Crystal	Space group	Theory	Result
SnK2HCl5	Cmc21, no. 36	r2SCAN+rVV10	E_hull 64 meV per atom; atomization energy per atom 3.13 eV per atom; ρ 2.68 g/cm^3; ΔHf (incl. SOC) -1.548 eV per atom
AgAuF	P3m1	DFT-r2SCAN	formation energy per atom -0.70 eV per atom
Rh4NiCa2B4	Fmmm, no. 69	DFT-r2SCAN	shear modulus μ 95.1 GPa; E 239 GPa; Poisson ratio (ν) 0.26; ρ 6.88 g/cm^3; K 158 GPa; universal elastic anisotropy (AU) 0.38
Ca5Ga2Al	I4/mcm	DFT-r2SCAN	DOS at EF 0.54 per eV per atom